DFT results

1. TaSiC2 in R-3m: DFT (PBEsol) ρ_0λ averaged over transport directions 10.43 10⁻¹⁶ Ω m², product of resistivity and electron mean free path in the ab plane 11.68 10⁻¹⁶ Ω m², ρ_0λ along c 8.583 10⁻¹⁶ Ω m², Poisson's ratio (Voigt–Reuss–Hill average) 0.242, longitudinal sound speed in the polycrystalline material 7.320 km/s, v_t (polycrystal) 4.272 km/s